Calculated properties

| compound | symmetry | case | theory | remark | result |
|---|---|---|---|---|---|
| cubic TiNbMoCo | F-43m | - | AM05 | doubtful | average Fermi velocity 3.046 10⁵ m/s |
| Sr2OsGa | R3m | - | r²SCAN | doubtful | average Fermi velocity 3.708 10⁵ m/s |
| ScZrRuCu | F-43m | on the lattice of ScZrRuIr | GGA-PBEsol | doubtful | average Fermi velocity 4.091 10⁵ m/s |
| tetragonal HfSc₂Cu | P4/mmm | - | HSE | doubtful | average Fermi velocity 3.616 10⁵ m/s |
| hexagonal BaSbSi | P-6m2 | at the lattice parameters of BaGeSi | sX-LDA | doubtful | average Fermi velocity 7.073 10⁵ m/s |
| WPt2 | I4/mmm | - | r²SCAN | doubtful | average Fermi velocity 2.437 10⁵ m/s |
| monoclinic Ru₂RhNi | P2/m | - | MS-PBEl | - | average Fermi velocity 3.694 10⁵ m/s |
| NiAs-type scandium monotelluride | P6₃/mmc | - | OFR2 | doubtful | average Fermi velocity 3.025 10⁵ m/s |
| PdCu | Pmmn | - | LDA | - | average Fermi velocity 3.845 10⁵ m/s |
| tetragonal Nb₂CuSn | P4/mmm | - | HSE | doubtful | average Fermi velocity 5.503 10⁵ m/s |
| rhombohedral Hf₂InN | R-3m | +2% strain along [11-20], no Poisson relaxation | WC | doubtful | average Fermi velocity 4.333 10⁵ m/s |
| hcp metallic rhodium | P6₃/mmc | at p = 8 GPa | HSE | doubtful | average Fermi velocity 4.926 10⁵ m/s |
| L12 Ni₃Ge | Pm-3m | (111)-plane biaxial strain: -4.5%, cell clamped out of plane | MS-PBEl | - | average Fermi velocity 1.740 10⁵ m/s; E_strain 82.74 meV per atom; average of the two in-plane principal stresses (tension taken as positive) -31.23 GPa |
| cubic TaMoW₂ | Fm-3m | - | r²SCAN | - | average Fermi velocity 8.085 10⁵ m/s; directionally averaged bare plasma frequency 7.180 eV; bulk resistivity × MFP, directional mean 8.777 10⁻¹⁶ Ω m² |
| rhombohedral SrMgCuGa | R3m | - | r²SCAN+SOC | doubtful | average Fermi velocity 5.408 10⁵ m/s |
| YRhC2 | Amm2 | +1% uniaxial strain along [010] | r²SCAN | doubtful | average Fermi velocity 3.727 10⁵ m/s |
| trigonal niobium hemicarbide (Nb₂C) | P-3m1 | - | TPSS | doubtful | average Fermi velocity 2.792 10⁵ m/s |
| La2IrNi | R3m | - | LDA | doubtful | average Fermi velocity 2.375 10⁵ m/s |
| cubic TaW₂Ag | Fm-3m | - | HSE | doubtful | average Fermi velocity 3.616 10⁵ m/s |